[r2SCAN+rVV10 shifted to the HSE06 gap] monoclinic K2YNpTe4 (P2/m): calculated blueshift of the absorption onset from the bandgap = 0.23 eV, E_onset (direct absorption, α = 10/μm) = 2.54 eV, linear absorption coefficient (direct transitions, 589 nm) = 2.1 per μm, theoretical maximum power conversion efficiency of a 0.5 μm thick solar cell from direct absorption = 21.1 %
[r2SCAN+rVV10 shifted to the HSE06 gap] monoclinic KOsONCl5 (P21/m): calculated blueshift of the absorption onset from the bandgap = 0.00 eV, E_onset (direct absorption, α = 10/μm) = 2.05 eV, theoretical maximum power conversion efficiency of a 0.5 μm thick solar cell from direct absorption = 21.6 %
[r2SCAN+U+rVV10 shifted to the HSE06 gap] tetragonal CdIn2CrCl6 (I4/m): calculated blueshift of the absorption onset from the bandgap = 0.36 eV, E_onset (direct absorption, α = 10/μm) = 3.16 eV, linear absorption coefficient (direct transitions, 589 nm) = 0.00 per μm, theoretical maximum power conversion efficiency of a 0.5 μm thick solar cell from direct absorption = 4.4 %
[r2SCAN+rVV10 shifted to the HSE06 gap] monoclinic HgSH (P21/c): calculated blueshift of the absorption onset from the bandgap = 0.28 eV, E_onset (direct absorption, α = 10/μm) = 3.23 eV, linear absorption coefficient (direct transitions, 589 nm) = 0.00 per μm, theoretical maximum power conversion efficiency of a 0.5 μm thick solar cell from direct absorption = 7.0 %
[r2SCAN+rVV10 shifted to the HSE06 gap] triclinic BiRuO5 (P1): calculated blueshift of the absorption onset from the bandgap = 0.15 eV, E_onset (direct absorption, α = 10/μm) = 1.28 eV, theoretical maximum power conversion efficiency of a 0.5 μm thick solar cell from direct absorption = 27.9 %
[r2SCAN+rVV10 shifted to the HSE06 gap] rhombohedral InGeTe3 (R-3): calculated blueshift of the absorption onset from the bandgap = 0.32 eV, E_onset (direct absorption, α = 10/μm) = 1.76 eV, linear absorption coefficient (direct transitions, 589 nm) = 18 per μm, theoretical maximum power conversion efficiency of a 0.5 μm thick solar cell from direct absorption = 24.3 %
[r2SCAN shifted to the HSE06 gap] monoclinic BaSrPtO3 (C2/m): calculated blueshift of the absorption onset from the bandgap = 0.55 eV, E_onset (direct absorption, α = 10/μm) = 3.53 eV, linear absorption coefficient (direct transitions, 589 nm) = 0.00 per μm, theoretical maximum power conversion efficiency of a 0.5 μm thick solar cell from direct absorption = 10.6 %
[r2SCAN shifted to the HSE06 gap] monoclinic NdTm3S6 (P21/m) (remark: 4f levels left out): calculated blueshift of the absorption onset from the bandgap = 0.69 eV, E_onset (direct absorption, α = 10/μm) = 3.87 eV, linear absorption coefficient (direct transitions, 589 nm) = 0.050 per μm, theoretical maximum power conversion efficiency of a 0.5 μm thick solar cell from direct absorption = 10.0 %